Computed values

BaNiAlSi$_2$ (P$\bar{6}$m2, #187); r²SCAN; cell volume V 400.8 Å³; number of atoms in the cell 20
Sr5N2Se2 (C2/m); PBEsol; unit cell volume (Z = 2) 463.4 Å³; volume per atom 25.75 Å³
YPdAuAg (F222); MACE-MPA-0 (machine-learned potential) (remark: doubtful: it relaxed to a cell whose proportions differ from the given one's by over 8%); cell volume (16 atoms) 312.0 Å³
Cr3NiH4 (P4/mmm); r²SCAN; cell volume 62.40 Å³; number of formula units Z 1
Rb4BaS3 (Cmcm); r2SCAN+rVV10; unit cell volume 1528 Å³; number of atoms in the cell 32
AgAlC4P2N2 (Cmm2); PET-OMAD-S (machine-learned potential); volume of the conventional unit cell 545.7 Å³; number of atoms in the cell 20; volume per atom 27.29 Å³
BiPTe2 (P3m1); r2SCAN+rVV10; unit-cell volume 348.2 Å³; number of atoms in the cell 12
ZrH3 (Pm-3n); r²SCAN; volume of the unit cell (Z = 2) 57.12 Å³